DFT results

Formula  Symmetry  Case  Functional  Superconducting critical temperature T_c (isotropic Migdal–Eliashberg, r2SCAN, with any spin–orbit coupling correction) [K]
Ti₅C₄O  I4/m, No. 87  spin-orbit: if heavy  isotropic Eliashberg theory in r2SCAN  0.2
ZnNi₃Y₄  Pmm2, No. 25  -  isotropic Eliashberg theory in r2SCAN  0.4
Al₇Li  Fm3̄m, No. 225  spin-orbit: if heavy  isotropic Eliashberg theory in r2SCAN  0.5
BeCa₂Si₃  P6/mmm, No. 191  spin-orbit: if heavy  isotropic Eliashberg theory in r2SCAN  1.3
Al₃Mg₄  P6/mmm, No. 191  -  isotropic Eliashberg theory in r2SCAN  1.7
Zr₄BN₂  Cmcm, No. 63  -  isotropic Eliashberg theory in r2SCAN  0.2
Y₃CO  Fddd, No. 70  spin-orbit: if heavy  isotropic Eliashberg theory in r2SCAN  0.0
AgCu₇  Pmmm, No. 47  -  isotropic Eliashberg theory in r2SCAN  0.0
Pd₄Ca₃Ge₄  Immm, No. 71  spin-orbit: if heavy  isotropic Eliashberg theory in r2SCAN  0.1